CeRbTe3Zn (space group Cmcm, no. 63) by r2SCAN+rVV10 → energy above hull 6 meV/atom, cohesive energy 3.68 eV/atom, density 5.23 g/cm³, formation energy with spin-orbit coupling -1.274 eV/atom